Compound  Symmetry  Functional  Remark  Result
LiLuTaN₃  C2  hybrid DFT (HSE06)  -  unit-cell volume 277.0 Å³; number of atoms in the cell 24
BaIrGeO  P4/nmm  r2SCAN+rVV10  -  unit-cell volume (8 atoms) 150.7 Å³; volume per atom 18.84 Å³
LuMnSi₂  C2/m  DFT (r2SCAN)  -  unit-cell volume 266.2 Å³; number of atoms in the cell 16
Ni₅Mn₂Sb  I4/mmm  MACE-MPA-0 (machine-learned potential)  -  unit-cell volume (16 atoms) 199.4 Å³
Rh₄Co₆NiRu  P1̄  DFT (r2SCAN)  doubtful  unit-cell volume (Z = 1) 147.3 Å³
magnesium metagermanate  R32  DFT-LDA  -  unit-cell volume (hexagonal axes, 30 atoms) 282.5 Å³
PdAuCu₂  R3m  PET-OMat-S (machine-learned potential)  -  unit-cell volume (hexagonal axes) 173.5 Å³; number of formula units Z 3
Zn₃CdS₄  P4̄3m  PET-OMat-S (machine-learned potential)  -  unit-cell volume 172.8 Å³; number of formula units Z 1
Cu₅Te₂F  I4̄c2  r2SCAN+rVV10  -  unit-cell volume (32 atoms) 544.6 Å³
CsKAg2Te2  P-3m1  DFT-LDA  -  unit-cell volume (6 atoms) 189.0 Å³
Pd₃S₄  R3̄m  vdW-DF-cx  -  unit-cell volume (hexagonal axes) 354.1 Å³; number of formula units Z 3
CdAl₄As₄Te  R3m  DFT-LDA  -  unit-cell volume (hexagonal axes, Z = 3) 726.0 Å³
Ba₂Rh  P3̄m1  hybrid DFT (HSE06)  -  unit-cell volume (3 atoms) 133.4 Å³; volume per atom 44.45 Å³
Ga3PAsSb  Cm  PET-OMAD-S (machine-learned potential)  -  unit-cell volume (12 atoms) 281.8 Å³; volume per atom 23.48 Å³
bct elemental tin  I4/mmm  RPBE  -  unit-cell volume 59.23 Å³; number of atoms in the cell 2
C₁₅H₁₃F₂NO₄  P1̄  r2SCAN+rVV10  -  unit-cell volume (70 atoms) 635.6 Å³; volume per atom 9.080 Å³